DFT results

* Zr2WPt (P4/mmm, no. 123): r2SCAN Zr 4d PDOS at E_F (states/eV/Zr atom) 0.46, W 5d PDOS at E_F (states/eV/W atom) 0.96, Pt 5d PDOS at E_F (states/eV/Pt atom) 0.18
* Fe2In (P-3m1, no. 164): rMGGAC magnetization M 1.75 μB per atom
* BaZnBiAs (I4/mmm): r2SCAN+rVV10 elastic stiffness C11 88.6 GPa, elastic stiffness C12 39.4 GPa, elastic stiffness C13 26.1 GPa, elastic stiffness C33 67.3 GPa, elastic stiffness C44 25.8 GPa, elastic stiffness C66 45.5 GPa
* Ag2CdSiTe4 (I-42m, no. 121): r2SCAN+rVV10 calculated E_g 0.66 eV
* Mg30CoAlO32 (P4/mmm, no. 123): r2SCAN+U shifted to the HSE06 gap calculated onset–gap separation (E_onset − E_gap) 3.28 eV, photon energy at which the direct absorption coefficient reaches 10 μm⁻¹ 6.37 eV, direct-transition absorption coefficient α(589 nm) 0.00 per μm, ideal solar cell efficiency for a 0.5 μm thick absorber with direct absorption only 0.0 %
* Rb2CuPu3O12 (P-1, no. 2): r2SCAN+U mean Bader charge on rubidium atoms 0.92 e, mean Bader charge on copper atoms 1.33 e, mean Bader charge on plutonium atoms 2.75 e, mean Bader charge on oxygen atoms -0.95 e
* Cu3VSe4 (P-43m), V on Cu's site, in the growth that favours it most: r2SCAN with HSE06 band edges (remark: further charges may be stable) E_f(q = +2, E_F = E_VBM) 0.95 eV, E_f(q = +1, E_F = E_VBM) 0.52 eV, E_f(q = 0, E_F = E_VBM) 1.22 eV, E_f(q = -1, E_F = E_VBM) 2.62 eV
* platinum(111) [Fm-3m] on a Nb2AlC(0001) [P63/mmc] substrate: r2SCAN+rVV10 ideal work of separation (W_sep) 6.01 J m⁻², closest atomic contact across the interface 2.53 Å, contact potential 1.03 eV
* Nb2RhIr3 (Cmmm): r2SCAN elastic shear modulus 137 GPa, Young's modulus 355 GPa, ν 0.30, mass density 15.8 g/cm^3, bulk modulus under hydrostatic loading 297 GPa, universal elastic anisotropy (A_U) 0.37
* Cu3NiTe3Se (R3m, no. 160): PBEsol V/N 21.5 Å³ per atom
* I41md NbAs(101) on Imma Zn2SnO4(010) [spinel (110)]: r2SCAN+rVV10 closest atomic contact across the interface 1.81 Å, interface dipole Δ 0.06 eV
* rock-salt ZnO (Fm-3m), electrons: r2SCAN+SOC thermoelectric power at 900 K and a carrier density of 1e+18 cm⁻³ -442 μV K⁻¹, thermoelectric power at 900 K and a carrier density of 1e+19 cm⁻³ -249 μV K⁻¹, thermoelectric power at 900 K and a carrier density of 1e+20 cm⁻³ -92 μV K⁻¹
* C10H8Br2CdN2 (Pban): r2SCAN+rVV10 conduction-band effective mass 5.50 m₀
* zinc germanium nitride (100) [Pna21] on a molybdenum ditelluride (0001) [P63/mmc] substrate: r2SCAN+rVV10 ideal work of separation (W_sep) 0.500 J m⁻², closest atomic contact across the interface 3.15 Å, interface dipole Δ 0.374 eV
* CoAlB3O7(OH) (Cmce, no. 64): r2SCAN magnetization M 0.00 μB per atom
* CrFeB2 (Amm2, no. 38): r2SCAN imaginary part of the interband dielectric function at 3 eV 15, imaginary part of the interband dielectric function at 5 eV 10
* Li3MnAl2O6 (P-1): r2SCAN+U E_hull 55 meV/atom, mass density 3.24 g/cm^3
* Sc2PtAg (Fm-3m, no. 225): r2SCAN CIELAB lightness 66, colour parameter a* 7, b* (CIELAB color) 17, chroma (C*_ab) 18
* C3H5N5O3Zn (Cc, no. 9): r2SCAN+rVV10 E_hull 60 meV/atom, atomization energy per atom 4.65 eV per atom, mass density 2.33 g/cm^3
* LaPt2Sb2 (P21/m, no. 11): r2SCAN EFG V_zz (La) -3.87 ×10²¹ V/m², lanthanum electric field gradient (EFG) asymmetry parameter 0.81, magnitude of C_Q(La) 19.3 MHz, frequency of the uppermost La NQR line 3.84 MHz
* Pt4Pd3Ni (C2/m, no. 12), neutral nickel antisite on the palladium site (Ni_Pd) (next to 2 Ni, 2 Pd and 8 Pt), supercell size: 32 atoms, reference: pure elements: SOGGA (remark: doubtful: it includes the strain energy of another functional's geometry) defect formation enthalpy ΔH_f 0.18 eV
* Y3Sc2Al3 (Immm, no. 71): r2SCAN DOS at E_F 0.65 per eV per atom
* ordered MgSe0.5S0.5 (R-3m, no. 166), sulfur monovacancy (V_S): r2SCAN with HSE06 band edges luminescence band width at 300 K for capture of a hole by the defect with charge +1 0.51 eV
* TiRh2Pd (P4/mmm, no. 123), neutral titanium antisite on the palladium site (Ti_Pd), 32-site supercell: r2SCAN average displacement of first-nearest-neighbor atoms away from the defect site 0.004 Å, maximum host-atom displacement 0.122 Å
* ScCo3Si2 (P6/mmm, no. 191): r2SCAN elastic stiffness C11 340 GPa, elastic stiffness C12 73.9 GPa, elastic stiffness C13 136 GPa, elastic stiffness C33 409 GPa, elastic stiffness C44 133 GPa
* TlAlW2O8 (P-3m1, no. 164): r2SCAN mean Bader charge on thallium atoms 0.87 e, mean Bader charge on aluminum atoms 2.62 e, mean Bader charge on tungsten atoms 2.98 e, mean Bader charge on oxygen atoms -1.18 e
* FeCo4Ge, (100) slab, thickness ≈ 15 Å, indices referred to the ordered cell, Pt substituted for the outermost Co: SOGGA electron work function 5.12 eV
* TiVSn (I4/mmm, no. 139): r2SCAN V/N 18.1 Å³ per atom
* NaEu(C2O4)(SO3)·3H2O (P-1, no. 2), (001)-oriented surface, terminated by C over OH: r2SCAN+rVV10 site-projected magnetic moment of the outermost Eu atoms 6.34 Bohr magnetons
* Ca3MoO6 (R3, no. 146): r2SCAN+rVV10 formation energy per atom -2.96 eV per atom
* Zr6AuIn (Pm-3, no. 200): r2SCAN imaginary part of the interband dielectric function at 3 eV 9.9, imaginary part of the interband dielectric function at 5 eV 6.7
* SrRhF6 (Fm-3m, no. 225): r2SCAN mass density 3.15 g/cm^3